Calculated properties

When orthorhombic intermetallic Hf2IrPd(001) (space group Cmcm, no. 63) (slab thickness = 8.6 Å) is calculated with hybrid DFT (HSE06) (remark: doubtful: it includes the strain energy of another functional's geometry), the surface energy γ is 1.9 J/m2. We ran r2SCAN+rVV10 on a (101) slab of tetragonal magnesium hafnium gallium antimonide (MgHf9Ga2Sb4) (space group I-42m, no. 121) and found that its surface energy γ is 1.7 J/m2. When a (310) slab of orthorhombic manganese vanadium fluoride (MnVF4) (space group Cmmm, no. 65) is calculated with r2SCAN+U (remark: may be polar), the surface energy γ is 0.8 J/m2. When delafossite YCuO2(01-15) (space group R-3m, no. 166) (top layer half a plane of Cu, then YO2) is calculated with DFT (r2SCAN), the surface energy γ is 1.2 J/m2. We ran DFT (r2SCAN) on cubic BaGeAs2O6(110) (space group Pa-3, no. 205) (remark: perhaps lowered by a distortion) and found that its surface energy γ is 0.5 J/m2. When monoclinic intermetallic AuAgSn2(010) (space group P2_1/m, no. 11) (slab thickness = 4.3 Å) is calculated with hybrid DFT (HSE06) (remark: doubtful: it includes the strain energy of another functional's geometry), the surface energy γ is 0.5 J/m2. When a (11-20) slab of rhombohedral SnC (tin carbide) (space group R-3m, no. 166) (slab thickness = 7.1 Å) is calculated with DFT (LDA), the surface energy γ is 0.8 J/m2. We ran r2SCAN+rVV10 on monoclinic AgVP2S6(010) (space group P2/c, no. 13) (top layer Ag, then 2 S) and found that its surface energy γ is 0.4 J/m2. We ran DFT (r2SCAN) on rhombohedral intermetallic DyNi3Al9(10-14) (space group R32, no. 155) (nonmagnetic calculation) and found that its surface energy γ is 1.8 J/m2. When the (100) surface of Ca4Zn3In (space group I4/mmm) (13.0 Å film) is calculated with PET-OMat-S (machine-learned potential), the surface energy γ is 0.6 J/m2. We ran DFT (PBEsol) on the (10-11) surface of YAlSi2 (space group P-3m1) (6.7 Å film) and found that its surface energy γ is 1.6 J/m2. We ran DFT (r2SCAN) on Heusler Pd2TiSn(111) and found that its surface energy γ is 1.4 J/m2. When monoclinic Sr2Co(BO3)2(20-1) (space group C2/m, no. 12) (top layer O, then B) is calculated with r2SCAN+U, the surface energy γ is 1.0 J/m2. When orthorhombic Be2SiS2Br4(100) (space group Ibam, no. 72) is calculated with DFT (r2SCAN), the surface energy γ is 0.0 J/m2. When the (60-1) surface of CuMg4O5 (space group C2/m) (ending in CuMg4O5 over CuMg4O5) is calculated with DFT (r2SCAN), the surface energy γ is 1.1 J/m2. When rhombohedral Zn5S2SeTe2(11-20) (space group R3m, no. 160) (slab thickness = 8.1 Å) is calculated with PET-OMAD-S+D3(BJ) (machine-learned potential), the surface energy γ is 0.5 J/m2. We ran r2SCAN+rVV10 on monoclinic PtIn31Te16Se32(20-1) (space group Cm, no. 8) and found that its surface energy γ is 0.5 J/m2. We ran DFT (r2SCAN) on a (311) slab of cubic scandium nitride (Sc2N) (space group Fd-3m, no. 227) and found that its surface energy γ is 1.7 J/m2. When a (-111) slab of triclinic silver bismuth sulfide (Ag2BiS3) (space group P-1, no. 2) (top layer AgBi, then 2 S) is calculated with DFT (r2SCAN), the surface energy γ is 0.2 J/m2. When the (101) surface of MgBeGeO4 (space group Pnma) is calculated with DFT (r2SCAN), the surface energy γ is 1.5 J/m2. We ran DFT (r2SCAN) on a (511) slab of monoclinic calcium lead oxide (Ca2Pb3O8) (space group C2/m, no. 12) and found that its surface energy γ is 0.6 J/m2. We ran DFT (r2SCAN) on the (001) surface of SrSn (space group Cmcm) (ending in half a plane of SrSn over SrSn) and found that its surface energy γ is 0.7 J/m2. We ran r2SCAN+rVV10 on a (001) slab of orthorhombic sodium lithium tin nitride (NaLiSn2N2) (space group Pmc2_1, no. 26) (remark: may be polar) and found that its surface energy γ is 0.7 J/m2. When a (101) slab of vlodavetsite (Ca2Al(SO4)2ClF2·4H2O) (top layer half a plane of Cl, then H) is calculated with DFT (r2SCAN), the surface energy γ is 0.4 J/m2.